Calculated properties

* Pt<sub>2</sub>PdBaO<sub>6</sub> in Cmmm, #65: SCAN+rVV10 volume of the unit cell (20 atoms) 254.4 Å³
* Hf<sub>7</sub>Sr in Pmm2, #25: SevenNet-0 (machine-learned potential) (remark: doubtful: it relaxed to a cell whose proportions differ from the given one's by over 8%) volume of the unit cell (Z = 1) 197.7 Å³, volume per atom 24.72 Å³
* InPd<sub>2</sub>Au in P4/mmm, #123: PET-MAD-S 1.6 (machine-learned potential) volume of the unit cell 66.87 Å³, number of formula units Z 1
* Hf6PtPd in Pm-3: HSE12s volume of the unit cell 159.0 Å³, number of formula units Z 1, volume per atom 19.87 Å³
* sulvanite (VCu<sub>3</sub>S<sub>4</sub>): r2SCAN volume of the unit cell (Z = 1) 155.5 Å³
* ZnCa<sub>3</sub>O<sub>4</sub> in Amm2, #38: HSE06 volume of the unit cell (16 atoms) 268.5 Å³
* LiAgInF6 in P42nm: r2SCAN volume of the unit cell (Z = 2) 233.5 Å³
* ZnIrLa in P-6m2, #187: PBEsol volume of the unit cell 63.70 Å³, number of formula units Z 1
* UO<sub>6</sub>S in C2/m, #12: r²SCAN+rVV10 volume of the unit cell (Z = 4) 469.8 Å³, volume per atom 14.68 Å³
* AgPdPtB in R3m, #160: r2SCAN volume of the unit cell (hexagonal axes, 12 atoms) 172.0 Å³
* Zr5SnBi2 in C2/m: PBE volume of the unit cell 755.5 Å³, number of formula units Z 4
* Ga<sub>2</sub>SeS in Cm, #8: PET-MAD-S 1.6+D3(BJ) (machine-learned potential) volume of the unit cell 549.9 Å³, number of formula units Z 6